Simulation summary

Crystal, Symmetry, Functional, Result
Zn2TaTi3, "P-3m1, No. 164", optPBE-vdW, unit cell volume 98.11 Å³; number of formula units Z 1
ordered Cd0.6Hg0.4S, "R3m, No. 160", r2SCAN, unit cell volume (hexagonal axes) 769.3 Å³; number of atoms in the cell 30
elpasolite CuKCs2F6, -, WC, unit cell volume 690.4 Å³; number of formula units Z 4; volume per atom 17.26 Å³
Co4FeVB8, "C2/m, No. 12", r2SCAN, unit cell volume (Z = 2) 214.7 Å³; volume per atom 7.667 Å³
TiBeBO4, "Pnma, No. 62", r2SCAN, unit cell volume (28 atoms) 229.6 Å³
ZnCuZr, "P-62m, No. 189", r2SCAN, unit cell volume (Z = 3) 144.5 Å³; volume per atom 16.05 Å³
Hf24Ge7O64C, "P-42m, No. 111", r2SCAN, unit cell volume 1029 Å³; number of formula units Z 1
Sn2Rb2PSb, "P3m1, No. 156", PBEsol, unit cell volume 205.1 Å³; number of formula units Z 1
WSnS2Se2, "P-3m1, No. 164", LDA, unit cell volume (6 atoms) 121.6 Å³
Al3BN4, "P3m1, No. 156", LDA, unit cell volume (Z = 1) 72.81 Å³
Ni2PtTa, "I4/mmm, No. 139", r2SCAN, unit cell volume 106.3 Å³; number of atoms in the cell 8
In8Se5S3, "P3m1, No. 156", PBE+D3(BJ), unit cell volume 445.2 Å³; number of formula units Z 1
2H delafossite AlAuO2, -, MACE-MPA-0 (machine-learned potential), unit cell volume (Z = 2) 92.28 Å³
SnGa4Sb2Te, "Fmm2, No. 42", r²SCAN+D3(BJ), unit cell volume 2777 Å³; number of atoms in the cell 96
BiSb3S6, Cm, SCAN+rVV10, unit cell volume (Z = 2) 511.7 Å³
CuAlW5Ti, "Pmm2, No. 25", HSE06, unit cell volume (Z = 1) 120.6 Å³
Sc3ZrRu2CuCd, C2/m, r²SCAN+rVV10, unit cell volume 568.6 Å³; number of formula units Z 4
CuPt-ordered Ga2PAs, -, PBEsol, unit cell volume (hexagonal axes) 256.1 Å³; number of formula units Z 3
AlGa4P2As3, "R3m, No. 160", PW91, unit cell volume (hexagonal axes) 685.3 Å³; number of formula units Z 3
RuBiO5, "P21, No. 4", r²SCAN+rVV10, unit cell volume (14 atoms) 194.9 Å³
Ni2Co2Ru, "C2/m, No. 12", r2SCAN, unit cell volume (Z = 2) 113.5 Å³
indium sulfide bromide (InSBr), "P21/c, No. 14", r²SCAN+rVV10, unit cell volume (Z = 4) 319.0 Å³; volume per atom 26.58 Å³
Re2VSi2, "P4/mbm, No. 127", r2SCAN, unit cell volume (10 atoms) 137.8 Å³
PtRuLaSi2, "P4/nmm, No. 129", HSE06, unit cell volume (10 atoms) 176.8 Å³
InAg2O4, "I41/a, No. 88", PBEsol, unit cell volume 332.7 Å³; number of formula units Z 4
RhNi4, I4/mmm, r2SCAN, unit cell volume 113.3 Å³; number of formula units Z 2; volume per atom 11.33 Å³
half-Heusler SnPtTi, -, HSE03, unit cell volume (Z = 4) 235.3 Å³
AlCuZn2Ca2, "Cmcm, No. 63", PET-MAD-S 1.6 (machine-learned potential), unit cell volume (24 atoms) 461.8 Å³; volume per atom 19.24 Å³
RbNa2As, Pmmn, r2SCAN, unit cell volume 254.4 Å³; number of formula units Z 2
antifluorite magnesium plumbide, -, r2SCAN, unit cell volume 317.3 Å³; number of formula units Z 4
Lu2ZnS4, Fd-3m, r²SCAN+rVV10, unit cell volume 1239 Å³; number of formula units Z 8
SnPt2Rh, "P4/mmm, No. 123", r²SCAN+rVV10, unit cell volume 62.70 Å³; number of atoms in the cell 4